First-principles data

Within r²SCAN+U, the Fe2O9S2 (11-1) surface (space group C2/m, No. 12) is found to have a specific surface energy of 0.56 J m⁻².